{"compound": "Mo4GeSn3", "space_group": "P-6m2", "method": "PBEsol", "unit cell volume [Å³]": 141.1, "number of formula units Z": 1}